First-principles data

Within r2SCAN+rVV10, a tetragonal MgIn₂SnAs₄(1 1 0) slab in I-42m, tetragonal (outermost layer MgSnAs₂, subsurface In₂As₂, from the bulk band edges) is found to have an E_vac − E_VBM of 5.21 eV.
The (11-1) surface of Be2Ge2As3P in C2 (ending in P over BeGe, from the bulk band edges) was studied in hybrid DFT (HSE06), where its E_vac − E_VBM equals 5.50 eV.
an orthorhombic CdZn₃Se₄(0 1 0) slab in Amm2, orthorhombic (outermost layer CdZnSe₂, subsurface Se, from the bulk band edges) was studied in r2SCAN+rVV10, where its E_vac − E_VBM equals 5.82 eV.
Within hybrid DFT (HSE06), a rhombohedral InGaAsP(01-18) slab in R3m, rhombohedral (outermost layer InP, subsurface GaAs, from the bulk band edges) is found to have an E_vac − E_VBM of 4.97 eV.
Within r2SCAN+rVV10, a tetragonal ZrP₂S₈(0 0 1) slab in P-4n2, tetragonal (outermost layer S, subsurface a half-occupied layer of S, P and S, from the bulk band edges) is found to have an E_vac − E_VBM of 6.30 eV.
Within DFT (r2SCAN), a monoclinic BaMg₂Si₂O₇(1 1 -2) slab in C2/c, monoclinic (outermost layer Ba (out of BaO), subsurface Ba, O (out of BaO) and 4 O, from the bulk band edges) is found to have an E_vac − E_VBM of 5.88 eV.
a monazite-type NdAsO₄(0 1 1) slab was studied in DFT (r2SCAN) (remark: 4f levels left out), where its E_vac − E_VBM equals 7.46 eV.
Within DFT (r2SCAN), a monoclinic Ba₂Ga₂SiO₇(1 0 0) slab in P2₁, monoclinic (outermost layer a half-occupied layer of Ba, subsurface O, from the bulk band edges) is found to have an E_vac − E_VBM of 2.89 eV.
The (21-31) surface of V3AsTe3 in P63/m (ending in V over Te, from the bulk band edges) was studied in hybrid DFT (HSE06), where its E_vac − E_VBM equals 5.04 eV.
an orthorhombic YPS(0 0 1) slab in Pnma, orthorhombic was studied in r2SCAN+rVV10, where its E_vac − E_VBM equals 5.72 eV.
a monoclinic Sn₃SbSe₆(1 0 -2) slab in P2₁/m, monoclinic was studied in r2SCAN+rVV10, where its E_vac − E_VBM equals 4.91 eV.
an orthorhombic Hf₂N₂Se(1 0 0) slab in Immm, orthorhombic (7.1-Å-thick slab) was studied in DFT-PBEsol, where its E_vac − E_VBM equals 4.14 eV.
a rhombohedral GaAl₃O₆(10-14) slab in R-3, rhombohedral (outermost layer 4 O, subsurface GaAl₃, from the bulk band edges) was studied in hybrid DFT (HSE06), where its E_vac − E_VBM equals 7.98 eV.
Within hybrid DFT (HSE06), a rhombohedral MgHfO₃(10-14) slab in R-3, rhombohedral (outermost layer a half-occupied layer of O, subsurface 2 O and MgHf, from the bulk band edges) is found to have an E_vac − E_VBM of 8.38 eV.
Within r2SCAN+rVV10, a monoclinic CaBiMn₂GaO₈(1 0 0) slab in P2₁/m, monoclinic is found to have an E_vac − E_VBM of 4.76 eV.
The (111) surface of La2MnTiO6 in P21/c was studied in DFT (r2SCAN), where its E_vac − E_VBM equals 4.11 eV.